According to r²SCAN, Pt3AuZn2 [P4/mmm] has a stiffness coefficient c11 of 295 GPa, a stiffness coefficient c12 of 129 GPa, a stiffness coefficient c13 of 182 GPa, a stiffness coefficient c33 of 218 GPa, a stiffness coefficient c44 of 68.8 GPa and a stiffness coefficient c66 of 46.6 GPa. According to r²SCAN+rVV10, fibrous red elemental phosphorus has a stiffness coefficient c45 of -0.2 GPa, a stiffness coefficient c46 of 1.7 GPa and a stiffness coefficient c56 of 3.7 GPa.